Simulation summary

At the r²SCAN level, H-lanthanum borate (LaBO3) shows a CV,m at 50 K of 17.0 J/(mol K), a CV,m at 100 K of 42.0 J/(mol K), a CV,m at 200 K of 68.5 J/(mol K), a CV,m at 298 K of 83.5 J/(mol K), a CV,m at 600 K of 107.0 J/(mol K) and a CV,m at 1000 K of 117.0 J/(mol K).